## ZrNb2Te6 in C2/m
r2SCAN+rVV10 results
E_above_hull: 58 meV per atom
cohesive energy (E$_{coh}$): 4.50 eV per atom
electronic density of states at the Fermi level N(E$_{F}$): 0.27 per eV per atom
unrenormalized Sommerfeld coefficient γ$_{0}$: 5.67 mJ/(mol K²)
ρ: 6.85 g/cm^3
energy of formation including the spin-orbit interaction: -0.657 eV per atom

## FeRh$_{2}$Se$_{4}$ in P$\bar{1}$, No. 2
PBEsol+DMFT results
Sommerfeld coefficient γ: 35.763 mJ/(mol K²)

## BaPd$_{4}$P$_{2}$ in P4$_{2}$/mnm, No. 136
DFT-r2SCAN results
E_above_hull: 70 meV per atom
cohesive energy (E$_{coh}$): 4.31 eV per atom
electronic density of states at the Fermi level N(E$_{F}$): 0.48 per eV per atom
unrenormalized Sommerfeld coefficient γ$_{0}$: 7.98 mJ/(mol K²)
ρ: 8.36 g/cm^3

## Sc$_{2}$NiSi in P2$_{1}$/m, No. 11
DFT-r2SCAN results
E_above_hull: 33 meV per atom
cohesive energy (E$_{coh}$): 5.05 eV per atom
electronic density of states at the Fermi level N(E$_{F}$): 0.19 per eV per atom
unrenormalized Sommerfeld coefficient γ$_{0}$: 1.84 mJ/(mol K²)
ρ: 4.19 g/cm^3

## CaLa$_{2}$Y in R3m, No. 160
DFT-r2SCAN results
E_above_hull: 29 meV per atom
cohesive energy (E$_{coh}$): 3.49 eV per atom
electronic density of states at the Fermi level N(E$_{F}$): 1.03 per eV per atom
unrenormalized Sommerfeld coefficient γ$_{0}$: 9.68 mJ/(mol K²)
ρ: 4.39 g/cm^3

## Ni$_{3}$PdSi$_{4}$ in P2$_{1}$/m, No. 11
PBEsol+DMFT at 600 K with a fixed double counting results
relative DMFT spectral weight of the magnetic ions at the poorer gap edge (taken as 0 for no gap or a gap set by a wide band): 0.00 %
electronic heat capacity coefficient by DMFT: 5.68 mJ/(mol K²)

## CuTi$_{2}$Sb$_{2}$P in Cm, No. 8
PBEsol+DMFT results
Sommerfeld coefficient γ: 9.282 mJ/(mol K²)

## LaIrO$_{4}$ in P2$_{1}$/c, No. 14, temperature: 300
PET-OMat, anharmonic (SCPH), at 300 K, on a structure that the potential relaxed and DFT didn't results
mean atomic volume at 300 K by SCPH with a machine-learned force field (MLFF): 13.67 Å³ per atom
SCPH vibrational entropy S$_{vib}$ at 300 K (MLIP): 137.4 J/(mol K)

## Y$_{5}$Ru in P4/mmm, No. 123
DFT-r2SCAN results
E_above_hull: 101 meV per atom
cohesive energy (E$_{coh}$): 4.58 eV per atom
electronic density of states at the Fermi level N(E$_{F}$): 0.78 per eV per atom
unrenormalized Sommerfeld coefficient γ$_{0}$: 11.10 mJ/(mol K²)
ρ: 5.21 g/cm^3

## Bi$_{2}$FeAlO$_{6}$ in R3, No. 146
r2SCAN+U results
lattice vibrational entropy at 50 K: 22 J/(mol K)
lattice vibrational entropy at 100 K: 63 J/(mol K)
lattice vibrational entropy at 200 K: 147 J/(mol K)
lattice vibrational entropy at 298 K: 219 J/(mol K)
lattice vibrational entropy at 600 K: 372 J/(mol K)
lattice vibrational entropy at 1000 K: 494 J/(mol K)

## Sc$_{3}$RuGa$_{2}$Al$_{3}$ (10$\bar{1}$0) in P$\bar{6}$2m, No. 189, thickness t = 5.7 Å
PBEsol+DMFT results
Sommerfeld coefficient γ: 21.690 mJ/(mol K²)

## CaLa$_{2}$Se$_{3}$ in Immm, No. 71
r2SCAN+rVV10 results
E_above_hull: 40 meV per atom
cohesive energy (E$_{coh}$): 5.38 eV per atom
electronic density of states at the Fermi level N(E$_{F}$): 0.44 per eV per atom
unrenormalized Sommerfeld coefficient γ$_{0}$: 6.18 mJ/(mol K²)
ρ: 5.62 g/cm^3

## K$_{2}$MnSe$_{2}$ in Ibam, No. 72
r2SCAN+rVV10 results
lattice vibrational entropy at 50 K: 31.0 J/(mol K)
lattice vibrational entropy at 100 K: 82.5 J/(mol K)
lattice vibrational entropy at 200 K: 156.5 J/(mol K)
lattice vibrational entropy at 298 K: 203.5 J/(mol K)
lattice vibrational entropy at 600 K: 289.0 J/(mol K)
lattice vibrational entropy at 1000 K: 352.5 J/(mol K)

## ZrV$_{5}$ in P2/m, No. 10
PBEsol+DMFT results
Sommerfeld coefficient γ: 40.980 mJ/(mol K²)

## Pd2Au8Sn in C2/m
DFT-r2SCAN results
E_above_hull: 87 meV per atom
cohesive energy (E$_{coh}$): 3.59 eV per atom
electronic density of states at the Fermi level N(E$_{F}$): 0.34 per eV per atom
unrenormalized Sommerfeld coefficient γ$_{0}$: 8.9 mJ/(mol K²)
ρ: 16.49 g/cm^3
energy of formation including the spin-orbit interaction: -0.055 eV per atom

## cubic perovskite SrNbO3 in Pm-3m, -0.8% biaxial strain in the (111) plane
PBEsol+DMFT results
Sommerfeld coefficient γ: 4.130 mJ/(mol K²)

## Y$_{3}$AlN in Pm$\bar{3}$m, No. 221
r2SCAN, quasi-harmonic to first order, at constant pressure, with the electrons' part, if any results
r2SCAN isobaric heat capacity at 300 K: 115.0 J/(mol K)

## ordered Sc$_{3}$GeSe$_{1.5}$S$_{0.5}$ in C2/m, No. 12
DFT-r2SCAN results
E_above_hull: 12 meV per atom
cohesive energy (E$_{coh}$): 5.17 eV per atom
electronic density of states at the Fermi level N(E$_{F}$): 0.32 per eV per atom
unrenormalized Sommerfeld coefficient γ$_{0}$: 4.50 mJ/(mol K²)
ρ: 4.67 g/cm^3

## Ti$_{2}$ReIr in P4/mmm, No. 123
r2SCAN+DMFT at 600 K with a fixed double counting results
relative DMFT spectral weight of the magnetic ions at the poorer gap edge (taken as 0 for no gap or a gap set by a wide band): 0.00 %
electronic heat capacity coefficient by DMFT: 2.0 mJ/(mol K²)

## Ti$_{2}$CrAg in P4/mmm, No. 123
PBEsol+DMFT results
Sommerfeld coefficient γ: 10.376 mJ/(mol K²)

## WMo2NbO8 in P2/m
PBEsol+DMFT results
Sommerfeld coefficient γ: 24.76 mJ/(mol K²)

## Nb$_{2}$Co$_{2}$GaSb in I$\bar{4}$2d, No. 122
DFT-r2SCAN results
lattice vibrational entropy at 50 K: 8.4 J/(mol K)
lattice vibrational entropy at 100 K: 42.6 J/(mol K)
lattice vibrational entropy at 200 K: 114.6 J/(mol K)
lattice vibrational entropy at 298 K: 167.4 J/(mol K)
lattice vibrational entropy at 600 K: 267.0 J/(mol K)
lattice vibrational entropy at 1000 K: 342.6 J/(mol K)

## zircon-type yttrium vanadate (YVO4)
DFT-r2SCAN results
min. optical phonon freq. at Γ (imag. as negative): 92.90 cm⁻¹
average linear CTE at 300 K: 3.813 ppm/K
average Grüneisen parameter at 300 K: 0.691
heat capacity at 300 K under constant pressure: 110.76 J/(mol K)
entropy (298.15 K): 113.04 J/(mol K)
measured: linear thermal expansion coefficient = 7.3 10⁻⁶/K, heat capacity = 115 J/(mol K) (zircon, 298 K)

## PdSn4 with Au on 1 of 4 Pd sites and Pb on 8 of 16 Sn sites
DFT-r2SCAN results
(V$_{compound}$ − V$_{elements}$)/V$_{elements}$: -0.75 %
ΔH$_{f}$: -0.1686 eV/atom
reaction energy for formation from competing phases: 0.0458 eV/atom

## Ti$_{4}$BN$_{3}$ in Pm$\bar{3}$m, No. 221
DFT-PBEsol results
min. optical phonon freq. at Γ (imag. as negative): 273.0 cm⁻¹
average linear CTE at 300 K: 6.665 ppm/K
average Grüneisen parameter at 300 K: 1.744
heat capacity at 300 K under constant pressure: 145.20 J/(mol K)
entropy (298.15 K): 109.84 J/(mol K)

## Hf4CrZn3 in P4/mmm
DFT-r2SCAN results
E_above_hull: 47 meV per atom
cohesive energy (E$_{coh}$): 4.32 eV per atom
electronic density of states at the Fermi level N(E$_{F}$): 0.49 per eV per atom
unrenormalized Sommerfeld coefficient γ$_{0}$: 9.20 mJ/(mol K²)
ρ: 11.37 g/cm^3
energy of formation including the spin-orbit interaction: -0.155 eV per atom

## Sc$_{2}$Ru$_{3}$Sn in Cmmm, No. 65
DFT-r2SCAN results
E_above_hull: 21 meV per atom
cohesive energy (E$_{coh}$): 5.57 eV per atom
electronic density of states at the Fermi level N(E$_{F}$): 0.57 per eV per atom
unrenormalized Sommerfeld coefficient γ$_{0}$: 8.10 mJ/(mol K²)
ρ: 8.71 g/cm^3
energy of formation including the spin-orbit interaction: -0.530 eV per atom

## Si$_{2}$TiS$_{3}$Se$_{3}$ in P3m1, No. 156
PBEsol+DMFT results
Sommerfeld coefficient γ: 2.349 mJ/(mol K²)

## SrRh2O6 in P-31m, (11-20) surface, 10.4 Å film
PBEsol+DMFT results
Sommerfeld coefficient γ: 32.805 mJ/(mol K²)

## Y$_{4}$Co$_{7}$Si$_{6}$ in Im$\bar{3}$m, No. 229
DFT-r2SCAN results
E_above_hull: 136 meV per atom
cohesive energy (E$_{coh}$): 5.12 eV per atom
electronic density of states at the Fermi level N(E$_{F}$): 0.61 per eV per atom
unrenormalized Sommerfeld coefficient γ$_{0}$: 24.5 mJ/(mol K²)
ρ: 6.07 g/cm^3

## Li2PdBr5 in Cmcm
r2SCAN+rVV10 results
E_above_hull: 34 meV per atom
cohesive energy (E$_{coh}$): 2.90 eV per atom
electronic density of states at the Fermi level N(E$_{F}$): 0.08 per eV per atom
unrenormalized Sommerfeld coefficient γ$_{0}$: 1.52 mJ/(mol K²)
ρ: 4.21 g/cm^3

## Cs$_{2}$Cu$_{2}$PuO$_{6}$ in C2/m, No. 12
r2SCAN+U results
E_above_hull: 135 meV per atom
electronic density of states at the Fermi level N(E$_{F}$): 0.04 per eV per atom
unrenormalized Sommerfeld coefficient γ$_{0}$: 1.1 mJ/(mol K²)
ρ: 6.18 g/cm^3
energy of formation including the spin-orbit interaction: -1.831 eV per atom